When Cr₂Ni₉Zn (P4/mmm, #123) is calculated with r²SCAN, the shear modulus is 97.2 GPa, the Young's modulus is 249 GPa, the Poisson ratio is 0.28, the density is 8.80 g/cm³, the hydrostatic bulk modulus is 192 GPa and the universal anisotropy index is 0.97.
When Hᵢ in RbYS₂ (R3̄m, #166) (in the growth that favours it most) is calculated with r2SCAN+rVV10 with HSE06 band edges, the formation energy with Fermi level in mid gap is 1.68 eV.
When ScGaO3 (C2/c) (at 600 K) is calculated with r²SCAN, the lattice thermal conductivity within one 100 nm grain (a) is 4.0 W/(m K), the lattice thermal conductivity within one 100 nm grain (b) is 4.5 W/(m K) and the lattice thermal conductivity within one 100 nm grain (c) is 6.1 W/(m K).
When HfTi₃Mo₂Pt₂ (I4mm, #107) (+2.4% biaxial strain in the (110) plane) is calculated with r²SCAN, the lattice constant a is 4.551 Å, the lattice constant c is 12.86 Å, the density is 11.29 g/cm³, the mean distance to the nearest neighbour is 2.754 Å, the shortest distance from Ti to its first shell of neighbours is 2.714 Å and the longest distance from Ti to its first shell of neighbours is 3.357 Å.
When Cs₂KYAs₂ (Ibam, #72) is calculated with r2SCAN+rVV10, the shear modulus is 8.5 GPa, the Young's modulus is 22.1 GPa, the Poisson ratio is 0.31, the density is 3.94 g/cm³, the hydrostatic bulk modulus is 18.9 GPa and the universal anisotropy index is 1.5.
When ZrSc₃Au₄ (I4mm, #107) is calculated with GGA-PBEsol, the density of states within about 0.4 eV of the Fermi level is 0.997 states/eV per atom and the highest zone-centre vibration of the computed cell is 222.0 cm⁻¹.
We ran GGA-PBEsol on YScIn₂N₄ (R3̄m, #166) (-0.8% uniaxial strain along [0001]) and found that its volume is 12.5 Å³ per atom.
We ran r2SCAN+rVV10 on Cd2TeSe (R3m) and found that its isochoric specific heat at 298 K is 0.224 J/(g K).
When the Y₄RhPt₃(001) surface (Pmm2, #25) (Y termination above Pt and Rh and, on the other side, Y termination above Pt and Pt) is calculated with r²SCAN, the mean surface energy is 1.09 J/m² and the mean tensile surface stress averaged over directions is 1.6 N/m.
We ran r2SCAN+D4 on the In₃GaPAs₃(112̄0) surface (P3m1, #156) (10.5 Å film) and found that its calculated band gap is 1.34 eV.
We ran GGA-PBEsol on Y₆WO₁₂ (R3̄, #148) and found that its median energy of the optical transitions is 8.285 eV.
We ran r2SCAN+rVV10 with HSE06 band edges on Mn(V) in V₂O₃(SeO₃)₂ (P2₁/c, #14) (site 4e at 0.04 0.17 0.43) (remark: further charges may be stable) and found that its transition level above valence band (0/-1) is 1.81 eV and its transition level below conduction band (0/-1) is 1.49 eV.
We ran r2SCAN-L on BaAl₄O₇ (C2/c, #15) (+1.2% uniaxial strain along [001]) and found that its calculated smallest direct gap is 4.066 eV.
When NaLi₂Au₃C₆ (R32, #155) is calculated with GGA-PBEsol, the formation energy is 0.31 eV per atom.
We ran GGA-PBEsol on ordered Zr₃In₀.₅Ga₀.₅ (Pm3̄, #200) and found that its lowest optical phonon at the zone centre (negative if imaginary) is 105.1 cm⁻¹, its electron-phonon coupling constant λ is 0.594 and its electrons' mean free path at 300 K is 2.818 nm.
When CeRuSi (P4/nmm) is calculated with r²SCAN, the bulk modulus is 80 GPa.